Q: What does SevenNet-0 (machine-learned potential) give for NiCrO2 (space group P3m1, no. 156)?
A: The cell volume V (12 atoms) is 116.2 Å³ and the volume per atom is 9.686 Å³.

Q: What does PW91 give for B1 barium selenide?
A: The cell volume is 293.0 Å³ and the number of atoms in the cell is 8.

Q: What does r²SCAN+U give for MnNiAc2O6 (space group R-3, no. 148)?
A: The unit cell volume (hexagonal axes, 30 atoms) is 364.5 Å³ and the volume per atom is 12.15 Å³.

Q: What does r2SCAN give for Mn3CoSi4 (space group R3)?
A: The unit cell volume (hexagonal axes) is 275.8 Å³ and the number of formula units Z is 3.